DFT results

wolframite-type magnesium wolframate, lithium replacing magnesium by r²SCAN with HSE06 band edges (remark: further charges may be stable) -> transition level above valence band (0/-1) 1.06 eV, transition level below conduction band (0/-1) 3.79 eV
Ba₂TiSe₄ (P2₁/m, #11) by r²SCAN+rVV10 -> mean Bader charge (Ba) 1.48 e, mean Bader charge (Ti) 1.64 e, mean Bader charge (Se) -1.15 e
RbBiMgSe₃ (P2₁/m, #11) by r²SCAN+rVV10 -> band centre from the valence band top (filled shells, Se 4p) -1.61 eV
SrMn6O11 (Cmc21) by r²SCAN+U -> log moment slope with log volume 0.35, hydrostatic bulk modulus 170 GPa